Task: estimate the HSE06 hybrid DFT result for In2B5N6P [R3m].
Answer: D(E) averaged from about 0.4 eV below to about 0.4 eV above E_F 0.089 states/eV per atom

Q: What does r2SCAN meta-GGA give for K3Ta2SbO9 [P-3m1] (remark: doubtful: two programs disagree under PBEsol)?
A: The total (electronic + ionic) dielectric constant is 33.1.

Q: What does HSE06 hybrid DFT give for interstitial C in amorphous HfO2 (remark: this method missed its lab check; a learned potential made the glass; only 3 of 6 sites gave a value)?
A: The σ of the vertical level E − E_V over sites, q = +2 → +1 is 0.11 eV.

Task: estimate the r2SCAN+rVV10 result for La2NiRhBi4 [P-4m2].
Answer: ρ 10.1 g cm⁻³

Task: estimate the r2SCAN+rVV10 with HSE06 band edges result for trigonal GeO2 (10-10) deposited on orthorhombic Ta3N5 (110).
Answer: valence band offset of GeO2 with respect to Ta3N5 -2.44 eV and conduction band offset of GeO2 with respect to Ta3N5 0.75 eV

Task: estimate the HISS result for the (110) surface of Ir3PtAl4 [P4/mmm] (8.2 Å film).
Answer: calculated VBM–CBM gap 0.00 eV

Task: estimate the DFT (PBEsol) result for ZrSnS2TeSe [Pc] (SL with (m, n) = (2, 2)).
Answer: formation energy from the elements -0.80 eV/atom

Q: What does a dielectric-dependent hybrid+SOC give for the junction between KTaO3 and Ca0.5Pb0.5SnO3, coherently strained to (001)-oriented KTaO3 (remark: this method failed a lab check: barrier for electrons)?
A: The conduction band offset of Ca0.5Pb0.5SnO3 with respect to KTaO3 is 0.386 eV.

Task: estimate the r2SCAN meta-GGA result for MnFe6Co5 (010) [Cmmm].
Answer: work function φ 4.83 eV

Task: estimate the PET-MAD-S 1.6 (machine-learned potential) result for Al5Bi3Se3 [Pmm2].
Answer: compression modulus 33 GPa

Task: estimate the r2SCAN meta-GGA result for Zr2MnRu [Fm-3m].
Answer: free-carrier plasma energy without interband screening 5.47 eV, lowest plasmon frequency 12.60 eV, absorptance averaged over the solar spectrum in the opaque limit 42 %, luminous transmittance of a 10 nm thick film 25 % and mean imaginary dielectric constant ε₂ due to interband transitions at wavelengths of 800 to 2500 nm 29

Q: What does r2SCAN with HSE06 band edges give for an O(i) center in orthorhombic Al2Mo3O12?
A: The ZPL energy for hole capture by the -1 charge state is 3.26 eV and the E_rel (h⁺ capture at q = -1) is 2.91 eV.